Simulation summary

At the PBEsol+DMFT level, Cr2 W1 [No. 69] shows a Sommerfeld constant of 5.319 mJ/(mol K²). At the PBEsol+DMFT level, Nb1 Se8 Sn3 [No. 156] shows a Sommerfeld constant of 10.36 mJ/(mol K²). At the r2SCAN level, Ba3 Rh3 Sn1 [No. 63] shows an energy above the convex hull of 15 meV per atom, a cohesive energy per atom of 4.08 eV/atom, a N(EF) of 0.60 per eV per atom, a bare Sommerfeld coefficient of 9.94 mJ/(mol K²), a ρ_calc of 7.24 g/cm^3 and a formation energy E_f calculated with spin–orbit coupling (SOC) of -0.408 eV/atom. According to r2SCAN+rVV10, Cs1 Pa2 S5 [No. 71] has an energy above the convex hull of 16 meV per atom, a cohesive energy per atom of 5.61 eV/atom, a N(EF) of 0.28 per eV per atom, a bare Sommerfeld coefficient of 5.28 mJ/(mol K²), a ρ_calc of 6.04 g/cm^3 and a formation energy E_f calculated with spin–orbit coupling (SOC) of -1.881 eV/atom. At the r2SCAN level, Ca1 O3 Ru1 [No. 63] (remark: doubtful: a missing or small moment may come from starting with too little spin, or none) shows an average linear thermal expansion coefficient at 300 K of 8.426 ppm/K, a Grüneisen constant γ at 300 K of 1.500, a Cp (300 K) of 101.70 J/(mol K) and an entropy S at T = 298.15 K of 93.70 J/(mol K). At the r2SCAN level, AuSn2 with cobalt occupying 4 out of 8 gold sites (remark: it fails the test of stability) shows a relative volume of formation of -4.29 %, an enthalpy of formation of -0.0568 eV/atom and an E_hull (compound itself excluded from the hull) of 0.0330 eV/atom. According to r2SCAN, In1 N1 Sc1 Y2 [No. 123] has an energy above the convex hull of 23 meV per atom, a cohesive energy per atom of 5.08 eV/atom, a N(EF) of 0.46 per eV per atom, a bare Sommerfeld coefficient of 5.45 mJ/(mol K²) and a ρ_calc of 5.62 g/cm^3. According to r2SCAN, Ce1 Ru3 Y3 [No. 160] has an energy above the convex hull of 18 meV per atom, a cohesive energy per atom of 5.43 eV/atom, a N(EF) of 0.52 per eV per atom, a bare Sommerfeld coefficient of 8.54 mJ/(mol K²) and a ρ_calc of 7.69 g/cm^3.